With HSEsol, we obtain for GaZnBa in P63/mmc a density of states within about 0.2 eV of the Fermi level of 0.763 states/eV per atom.

Calculations on Tl6PtSr in P4/mmm with r²SCAN yield a density of states within about 0.2 eV of the Fermi level of 0.341 states/eV per atom.

Calculations on Au5Ti in P-62m (on the lattice of ScAu5) with HISS (remark: doubtful: the average over energy may be far from the value at the Fermi level itself, and can even change the other way) yield a density of states within about 0.2 eV of the Fermi level of 0.521 states/eV per atom.

Calculations on CoIr8 in I4/mmm with GGA-PBEsol yield a density of states within about 0.2 eV of the Fermi level of 0.999 states/eV per atom.